According to r²SCAN+rVV10 with HSE06 band edges, Ru(0001) on ZnO(11−20) (wurtzite structure) has an electron barrier height of 0.262 eV. As measured, Ru on ZnO has a Schottky barrier for electrons of 0.92 eV ((0001) face, organic clean, air exposed; ideality factor 1.0, I-V). At the r²SCAN+rVV10 with HSE06 band edges level, ML GeS in contact with ZrSiSe (remark: this method failed a lab check: a barrier's change between two contacts, against spectra) shows an electron barrier height of 1.573 eV and a hole barrier height of 0.826 eV. At the r²SCAN+rVV10 with HSE06 band edges level, Ag(111) on top of KMgF3(110) shows an electron barrier height of 3.48 eV. According to r²SCAN with HSE06 band edges, an ErSi/InP(110) stack (remark: this method failed a lab check: a barrier's change between two contacts on one III–V crystal; this method failed a lab check: a barrier's change between two nitrides or other such compounds on Si or Ge; 4f levels left out) has an electron barrier height of 0.20 eV and a hole barrier height of 1.14 eV. According to r²SCAN with HSE06 band edges, a TiCo3/6H-SiC(0001) stack (remark: this method failed its lab check) has an electron barrier height of 1.44 eV and a hole barrier height of 1.47 eV. According to r²SCAN with HSE06 band edges, a ZrTe3/Si(111) stack (remark: this method failed its lab check) has an electron barrier height of 0.70 eV and a hole barrier height of 0.42 eV. According to r²SCAN+rVV10 with HSE06 band edges, the pyrochlore Bi2Ru2O7(111)/hexagonal BN(0001) interface (remark: this method failed a lab check: a barrier's change between two metals on one substrate) has an electron barrier height of 2.27 eV and a hole barrier height of 3.25 eV. According to r²SCAN+rVV10 with HSE06 band edges, the trigonal PtSe2(0001)/monoclinic Cu2GeS3(010) interface (remark: this method failed a lab check: a barrier's change between two metals on one substrate) has an electron barrier height of 0.41 eV and a hole barrier height of 0.82 eV.